Computed values

With r²SCAN+rVV10, we obtain for trigonal Zr3SSeTe4 in P3m1 ((0001) in-plane biaxial strain of +1%) a mean density of states in a window of roughly ±0.2 eV centred on EF of 0.134 states/eV per atom, a strain energy Es of 1.468 meV atom⁻¹ and a mean in-plane normal stress in the tension-positive convention of 0.941 GPa.

Calculations on ThSi2-type yttrium disilicide in I41/amd with HSE06 hybrid DFT yield a mean density of states in a window of roughly ±0.2 eV centred on EF of 0.323 states/eV per atom.